film of hexagonal TiB₂ (0001) on cubic Cu (111), coincidence cell 3 / r2SCAN+rVV10 / separation work: 4.34 J/m^2 / shortest interatomic distance across the interface: 2.42 Å / V_CPD: -0.0583 eV
Hg₂BeTe₃ [Cmc2₁], electrons / r2SCAN with spin–orbit coupling (remark: The undoped crystal's own electrons and holes change the coefficient by 10 μV/K or more up to 10¹⁸ per cm³ at 900 K, and the second set's often at heavier doping and lower temperature too. Those values hang on the gap, and on giving electrons and holes the same relaxation time. r2SCAN usually makes a gap too narrow. HSE06 gives these bands a gap of 0.93 eV) / Seebeck coefficient (1e+18 cm⁻³ doping, 300 K): -172 μV K⁻¹ / Seebeck coefficient (1e+19 cm⁻³ doping, 300 K): -60 μV K⁻¹ / Seebeck coefficient (1e+20 cm⁻³ doping, 300 K): -48 μV K⁻¹
LaRuCuGa2 [P4/nmm] / r2SCAN / shear modulus μ: 33.1 GPa / elastic modulus: 88.8 GPa / lateral contraction ratio ν: 0.34 / density: 7.87 g/cm3 / bulk modulus: 93.3 GPa / universal anisotropy index A^U: 0.23
YNi₄Sn₁₂ [Im-3] / r2SCAN / volume: 22.5 Å³/atom